DFT results

With r2SCAN with HSE06 band edges, we obtain for interstitial Sb (Sb(i)) in trigonal BaSb2O6 (space group P-31m) (remark: further charges may be stable) a (3+/5+) thermodynamic transition level above the valence band edge of 1.69 eV, a (3+/5+) thermodynamic transition level below the conduction band edge of 3.14 eV, a (2+/3+) thermodynamic transition level above the valence band edge of 3.00 eV, a (2+/3+) thermodynamic transition level below the conduction band edge of 1.83 eV, a (1+/2+) thermodynamic transition level above the valence band edge of 3.21 eV and a (1+/2+) thermodynamic transition level below the conduction band edge of 1.61 eV.
With r2SCAN with HSE06 band edges, we obtain for interstitial O (O(i)) in monoclinic La2SiO5 a (1+/2+) thermodynamic transition level above the valence band edge of 0.30 eV, a (1+/2+) thermodynamic transition level below the conduction band edge of 5.93 eV, a (0/1+) thermodynamic transition level above the valence band edge of 1.01 eV, a (0/1+) thermodynamic transition level below the conduction band edge of 5.23 eV, a (2−/0) thermodynamic transition level above the valence band edge of 2.98 eV and a (2−/0) thermodynamic transition level below the conduction band edge of 3.26 eV.
Calculations on Sc on the Ta site (Sc(Ta)) in B-Ta2O5 (space group C2/c) with DD-RSH-CAM (remark: further charges may be stable) yield a (1−/0) thermodynamic transition level above the valence band edge of 1.57 eV, a (1−/0) thermodynamic transition level below the conduction band edge of 4.14 eV, a (2−/1−) thermodynamic transition level above the valence band edge of 2.14 eV and a (2−/1−) thermodynamic transition level below the conduction band edge of 3.57 eV.
Calculations on Al on Ge's site in cristobalite-like GeSe2 (space group I-42d) with r2SCAN+rVV10 with HSE06 band edges (remark: further charges may be stable) yield a (1−/0) thermodynamic transition level above the valence band edge of 0.38 eV and a (1−/0) thermodynamic transition level below the conduction band edge of 2.00 eV.
Calculations on the Sn-vacancy pair (Sn(In)–Va(Ga)) in monoclinic InGaZnO4 (space group P2/m) (an ordered alloy) with r²SCAN yield a (2−/1−) thermodynamic transition level above the valence band edge of 0.71 eV.
With HSE06, we obtain for Al on the Mg site (Al(Mg)) in tetragonal MgIn2SnAs4 (space group I-42m) a (0/1+) thermodynamic transition level above the valence band edge of 0.92 eV and a (0/1+) thermodynamic transition level below the conduction band edge of 0.00 eV.
With HSE06, we obtain for a vacant Te site (Va(Te)) in CdTe a (0/2+) thermodynamic transition level above the valence band edge of 1.13 eV and a (0/2+) thermodynamic transition level below the conduction band edge of 0.38 eV.
With HSE06, we obtain for a Mo antisite on the Al site (Mo(Al)) in tetragonal Al2MoO6 (space group P42/mnm) (remark: further charges may be stable) a (2+/3+) thermodynamic transition level above the valence band edge of 1.48 eV, a (2+/3+) thermodynamic transition level below the conduction band edge of 0.73 eV, a (1+/2+) thermodynamic transition level above the valence band edge of 1.64 eV and a (1+/2+) thermodynamic transition level below the conduction band edge of 0.57 eV.
With r2SCAN+rVV10 with HSE06 band edges, we obtain for vanadium on the Al site in tetragonal AgAlSiSe4 (space group I-4) a (0/1+) thermodynamic transition level above the valence band edge of 0.54 eV, a (0/1+) thermodynamic transition level below the conduction band edge of 2.40 eV, a (1−/0) thermodynamic transition level above the valence band edge of 1.87 eV and a (1−/0) thermodynamic transition level below the conduction band edge of 1.07 eV.
Calculations on S on As's site in Ag3AsS4 (space group Pmn21) with r2SCAN with HSE06 band edges yield a (0/1+) thermodynamic transition level above the valence band edge of 0.73 eV, a (0/1+) thermodynamic transition level below the conduction band edge of 0.84 eV, a (1−/0) thermodynamic transition level above the valence band edge of 1.02 eV and a (1−/0) thermodynamic transition level below the conduction band edge of 0.55 eV.
With DD-RSH-CAM, we obtain for F on the Te site (F(Te)) in B8 MgTe a (0/1+) thermodynamic transition level above the valence band edge of 1.66 eV and a (0/1+) thermodynamic transition level below the conduction band edge of 0.01 eV.
With r2SCAN+rVV10 with HSE06 band edges, we obtain for interstitial S (S(i)) in monoclinic HgCd2S3 (space group Cc) a (1+/2+) thermodynamic transition level above the valence band edge of 0.32 eV, a (1+/2+) thermodynamic transition level below the conduction band edge of 1.20 eV, a (0/1+) thermodynamic transition level above the valence band edge of 0.60 eV and a (0/1+) thermodynamic transition level below the conduction band edge of 0.93 eV.
Calculations on In on Hf's site in monoclinic HfO2 (space group P21/c) with r2SCAN with HSE06 band edges (remark: further charges may be stable) yield a (1−/0) thermodynamic transition level above the valence band edge of 0.86 eV and a (1−/0) thermodynamic transition level below the conduction band edge of 4.83 eV.
With HSE06, we obtain for a vacant F site (Va(F)) in monoclinic C20H4F10O6 (space group P21/c) (site 4e at 0.1 0.03 0.67) a (0/1+) thermodynamic transition level above the valence band edge of 0.52 eV, a (0/1+) thermodynamic transition level below the conduction band edge of 4.14 eV, a (1−/0) thermodynamic transition level above the valence band edge of 3.33 eV and a (1−/0) thermodynamic transition level below the conduction band edge of 1.33 eV.
With HSE06, we obtain for Li vacancy in LiAlSi2O6 (space group C2/c) (remark: further charges may be stable) a (1−/0) thermodynamic transition level above the valence band edge of 0.73 eV and a (1−/0) thermodynamic transition level below the conduction band edge of 6.81 eV.
Calculations on a vacant O site (Va(O)) in gamma-Ca2GeO4 (site 8d at 0.16 0.54 0.28) with DD-RSH-CAM (remark: further charges may be stable) yield a (0/2+) thermodynamic transition level above the valence band edge of 4.34 eV and a (0/2+) thermodynamic transition level below the conduction band edge of 3.35 eV.